First-principles data

r²SCAN+rVV10 run on amorphous Ge32Se35Te33 (remark: a learned potential made the glass) finished: vibrational entropy at 300 K = 5.22 k_B per atom, phonon zero-point energy = 24.6 meV atom⁻¹
r²SCAN+rVV10 run on amorphous Zr73Si27 oxide (remark: a learned potential made the glass) finished: vibrational entropy at 300 K = 2.09 k_B per atom, phonon zero-point energy = 77.9 meV atom⁻¹
r²SCAN+rVV10 run on amorphous Hf51Al49 oxynitride with 34% N (remark: a learned potential made the glass) finished: vibrational entropy at 300 K = 2.07 k_B per atom, phonon zero-point energy = 78.5 meV atom⁻¹
r²SCAN+rVV10 run on a-Si₀.₇₄Mg₀.₁₈B₀.₀₈O₁.₄₁N₀.₂₅ (remark: a learned potential made the glass; the cells have voids) finished: vibrational entropy at 300 K = 1.62 k_B per atom, phonon zero-point energy = 103 meV atom⁻¹
r2SCAN run on amorphous Fe69P17Ti14 (remark: a learned potential made the glass; some cells are partly ordered) finished: vibrational entropy at 300 K = 3.46 k_B per atom, phonon zero-point energy = 39.1 meV atom⁻¹
r2SCAN run on amorphous Co60Fe30B10 (remark: a learned potential made the glass) finished: vibrational entropy at 300 K = 3.30 k_B per atom, phonon zero-point energy = 42.6 meV atom⁻¹
r²SCAN+rVV10 run on a-C₀.₇₉H₀.₂₁ (mass density 2.713 g cm⁻³) (remark: a learned potential made the glass; the glass is under strong stress) finished: vibrational entropy at 300 K = 0.433 k_B per atom, phonon zero-point energy = 208 meV atom⁻¹
r²SCAN+rVV10 run on a-SiO₂-P₂O₅ (molar ratio 83:17) (remark: a learned potential made the glass) finished: vibrational entropy at 300 K = 1.72 k_B per atom, phonon zero-point energy = 106 meV atom⁻¹
r²SCAN+rVV10 run on a-GeO₂-PbO (molar ratio 78:22) (remark: a learned potential made the glass) finished: vibrational entropy at 300 K = 2.65 k_B per atom, phonon zero-point energy = 72.4 meV atom⁻¹
r²SCAN+rVV10 run on a-Te₇₆In₁₄Sb₁₀ (remark: a learned potential made the glass) finished: vibrational entropy at 300 K = 6.09 k_B per atom, phonon zero-point energy = 16.9 meV atom⁻¹
r²SCAN+rVV10 run on a-Hf₀.₇₇Al₀.₁₅Zr₀.₀₈O₀.₉₂N₀.₆₇ (remark: a learned potential made the glass) finished: vibrational entropy at 300 K = 2.37 k_B per atom, phonon zero-point energy = 70.7 meV atom⁻¹
r²SCAN+rVV10 run on a-Si₀.₉₁Sr₀.₀₉O₀.₄₇N₀.₉₆ (remark: a learned potential made the glass) finished: vibrational entropy at 300 K = 1.46 k_B per atom, phonon zero-point energy = 105 meV atom⁻¹
r²SCAN+rVV10 run on a-S₃₈Ge₂₃Sb₂₀Te₁₉ (remark: a learned potential made the glass) finished: vibrational entropy at 300 K = 4.70 k_B per atom, phonon zero-point energy = 30.0 meV atom⁻¹
r²SCAN+rVV10 run on a-ZnO-SnO₂-Ga₂O₃ (molar ratio 52.5:38.3:9.3) (remark: a learned potential made the glass) finished: vibrational entropy at 300 K = 2.56 k_B per atom, phonon zero-point energy = 64.6 meV atom⁻¹
r²SCAN+rVV10 run on a-C₂₀N₃₄Si₄₆ (mass density 2.993 g cm⁻³) (remark: a learned potential made the glass) finished: vibrational entropy at 300 K = 1.196 k_B per atom, phonon zero-point energy = 106 meV atom⁻¹
r²SCAN+rVV10 run on a-ZnO-MgO-Al₂O₃ (molar ratio 59.7:29.8:10.5) (remark: a learned potential made the glass) finished: vibrational entropy at 300 K = 2.36 k_B per atom, phonon zero-point energy = 68.8 meV atom⁻¹